Formula  Symmetry  Case  Theory  Result
Pd7P3  R-3  -  DFT (PBEsol)  a-axis plasma energy 2.9 eV; c-axis plasma frequency 3.0 eV
Y5PtZn4  P4/mmm  (110) surface, 7.5 Å film  r2SCAN meta-GGA  specific surface energy 1.18 J/m²
Na<sub>3</sub>Sc<sub>2</sub>V<sub>3</sub>O<sub>12</sub>  Ia-3d  -  r2SCAN meta-GGA  average atomic basin volume of sodium from Bader analysis 8.4 Å^3; average atomic basin volume of scandium from Bader analysis 8.3 Å^3; average atomic basin volume of vanadium from Bader analysis 7.4 Å^3; average atomic basin volume of oxygen from Bader analysis 15.4 Å^3
Sr<sub>2</sub>InSn<sub>5</sub>  Immm  -  r2SCAN meta-GGA  Sr 4d partial density of states at the Fermi level per eV per Sr atom 0.27; In 5s partial density of states at the Fermi level per eV per In atom 0.11; In 5p partial density of states at the Fermi level per eV per In atom 0.32; Sn 5s partial density of states at the Fermi level per eV per Sn atom 0.077; Sn 5p partial density of states at the Fermi level per eV per Sn atom 0.41